With r2SCAN, we obtain for Ba2InTeO6 [Fm-3m] a Fermi-level density of states g(EF) in the presence of SOC of 0.10 per eV per atom.